Compound & Symmetry & Case & Method & Remark & Result \\
\hline
monoclinic LiSr₂ReN₄ & P2₁/m & - & DFT (r2SCAN) & - & electric field gradient Vzz at Li 0.053 ×10²¹ V/m²; Li-site field-gradient asymmetry parameter 0.39; magnitude of the Li quadrupole coupling constant 0.052 MHz; highest Li NQR frequency 0.026 MHz; electric field gradient Vzz at Re -6.58 ×10²¹ V/m²; Re-site field-gradient asymmetry parameter 0.99 \\
Fr2NaDyBr6 & Fm-3m & - & r2SCAN+rVV10 & - & electron effective mass 1.60 m_0 \\
Ruddlesden-Popper Sr₃Cr₂O₇ & - & - & r2SCAN+U & - & D_calc 5.41 g/cm3 \\
NaPd6Si4 & P-6m2 & (10-10) surface & DFT (r2SCAN) & - & surface energy σ 1.21 J m⁻² \\
triclinic Ag₇Cd₄PdGe₄S₁₆ & P1 & - & r2SCANh & - & theoretical band gap Eg 1.35 eV \\
tetragonal ScTa₄Fe₅ & P4/mmm & - & WC & - & total magnetic moment per atom 0.28 Bohr magnetons per atom \\
beta-AgAlO₂ & - & negative charge carriers (e⁻) & r2SCAN+SOC & - & (PF/τ)_max (300 K) 2.6 ×10¹⁰ W/(m K² s); (PF/τ)_max (600 K) 7.2 ×10¹⁰ W/(m K² s); (PF/τ)_max (900 K) 13 ×10¹⁰ W/(m K² s) \\
GaN with an a-Ga₀.₉Nb₀.₁O₁.₆ overlayer & - & - & r2SCAN with hybrid band edges & a learned potential made the glass; this method failed a lab check: barrier for electrons & CBO (barrier for electrons) 0.574 eV \\
Ti4O7 & P1 & - & r2SCAN+U & - & C11 289 GPa; C12 126 GPa; C13 144 GPa; C22 302 GPa; C23 128 GPa; C33 301 GPa \\
tetragonal K₂HgSnSe₄ & I4̄2m & - & AFQMC on cohesion (against r2SCAN) & - & auxiliary-field quantum Monte Carlo correction to the cohesive energy 0.07 eV per atom \\
trigonal K₂H & P3̄m1 & (022̄3) face & DFT (r2SCAN) & - & work function 1.98 eV \\
triclinic Rb₄Th₂(P₂Se₆)₃ & P1̄ & - & the Bethe-Salpeter equation (on r2SCAN's bands) & - & lowest singlet exciton binding energy from the Bethe–Salpeter equation 0.310 eV; exciton singlet–triplet splitting 58.7 meV; offset above S1 of the lowest singlet exciton that is not optically dark 0.000 meV \\
monoclinic MnAlGe & Cm & - & DFT (r2SCAN) & - & spectral reflectance R(λ) at 450 nm 56 %; spectral reflectance R(λ) at 550 nm 54 %; spectral reflectance R(λ) at 633 nm 54 %; spectral reflectance R(λ) at 650 nm 55 % \\
trigonal K₂NaH₃ & P3̄m1 & - & r2SCAN shifted to the HSE06 gap & - & refractive index extrapolated to infinite wavelength 1.61; ε_inf 2.59; 589 nm refractive index 1.66; static electronic birefringence 0.005; birefringence at 589 nm 0.007; Abbe number Vd 18 \\
tetragonal Ag₂CuAsSe₄ & I4̄ & (110) face, top layer Se, then AgAs & r2SCAN+rVV10 & - & work function 5.70 eV \\
rhombohedral Sb₂Te₂S & R3̄m & at 300 K & r2SCAN+rVV10 & - & median free path of the heat carriers 16 nm; median vg of heat-carrying phonons 1.6 km s⁻¹; κ-weighted median phonon relaxation time 11 ps \\
trigonal NaLiPbF₆ & P3̄1c & - & DFT (r2SCAN) & - & mh* (ab plane) 31 m_0; hole mass parallel to the c-axis 12 m_0 \\
monoclinic Zr₄SnSe₁₀ & C2/m & free-standing 2D crystal, 1 layer & HSE06+D3 & - & cleaving energy 0.24 J m⁻² \\
Aea2 Si₂CN₄(100)/Im3̄m Fe(110) & - & - & r2SCAN+rVV10 & this method missed its lab check & out-of-plane static permittivity of the film's bulk crystal 5.17; bulk ε∞ of the film material along the surface normal 2.85 \\
Ba5Sc6O14 & Cmc21 & - & DFT (r2SCAN) & - & ε_inf 3.43; ionic dielectric constant ε_ion 9.56; optical refractive index 1.85; n_max − n_min 0.014; reflectance in the transparent region below the gap 0.089; αe 49.1 Å³ per formula unit \\
SrFe2As2 & I4/mmm & - & DFT (r2SCAN) & - & formation energy per atom -0.64 eV per atom \\
hexagonal Y₃Rh₂PtSn₃ & P6̄2m & - & DFT (r2SCAN) & - & volume 21.2 Å^3/atom \\
tetragonal CsTlGeI₄ & I4mm & - & r2SCAN+rVV10 & - & electric field gradient Vzz at Ge 0.42 ×10²¹ V/m²; Ge-site field-gradient asymmetry parameter 0.00; magnitude of the Ge quadrupole coupling constant 1.97 MHz; highest Ge NQR frequency 0.329 MHz \\
rhombohedral AgNbF₆ & R3̄ & - & hybrid DFT (HSE06) & - & theoretical band gap Eg 4.36 eV \\
tetragonal W₄Cu & I4/m & - & MS-PBEl & doubtful: the average over energy may be far from the value at the Fermi level itself, and can even change the other way & near-Fermi-level density of states (DOS, window half-width ≈ 0.2 eV) 0.701 states/eV per atom \\
triclinic C₁₄H₄₀Si₆ & P1̄ & - & r2SCAN+rVV10 & - & energy separation between the two highest valence bands 0.11 eV \\
tetragonal Pt₂Zr₂O & P4/mmm & - & SevenNet-0 (machine-learned potential) & - & formation energy per atom -1.09 eV per atom \\
cubic perovskite SrSiO₃ & - & at 10 GPa & PBEsol+D3 & - & theoretical band gap Eg 3.46 eV \\
NiGe(010)/Ge(001) contact with C dopant atoms on interfacial Ge sites & - & 1.55×10¹⁴ per cm² & hybrid DFT (HSE06) & an idealized interface; the same calculation in r2SCAN failed its lab check & energy difference ΔE for Ge-site substitution in bulk-like Ge, measured from the main interface site 0.79 eV; solute energy relative to the main interface site (Ge site, third atomic layer on the Ge side) 0.65 eV; energy of an interstitial at the interface relative to the main interface site -0.18 eV; relative energy when substituting for Ge in the first NiGe atomic layer (main interface site = 0) 0.00 eV; dopant energy on the Ge sublattice deep inside NiGe, relative to the primary interface site 1.42 eV \\
orthorhombic RbZnAlAs₂ & Cmme & - & r2SCAN+rVV10 & - & electron effective mass mn* (density of states) 0.61 m_0; CB effective density of states at 300 K 1.2e+19 cm^-3; ΔE to next CB 0.04 eV; effective mass (holes) 0.93 m_0; hole density-of-states effective mass 2.1 m_0; effective DOS Nv (T = 300 K) 7.6e+19 cm^-3 \\
tetragonal Ba₂InWO₆ & I4/mmm & - & r2SCAN+U & - & Ba 5p electron count per atom (filled states) 5.9; barycentre of the filled part of the Ba 5p band referenced to the valence band edge Ev -12.72 eV; In 5s electron count per atom (filled states) 0.5; barycentre of the filled part of the In 5s band referenced to the valence band edge Ev -7.85 eV; In 5p electron count per atom (filled states) 0.7; barycentre of the filled part of the In 5p band referenced to the valence band edge Ev -5.65 eV \\
orthorhombic Cd₆S₅Se & Pmm2 & - & DFT-PBEsol & - & theoretical Eg (direct) 0.817 eV \\